Computed values

Task: estimate the an optimally tuned hybrid (PBE-based) result for Al₄Ga₂O₉ [P-3c1].
Answer: tuned SR EXX fraction 31.7 % and WF spread Ω for the orbital used to tune the hybrid 0.90 Å²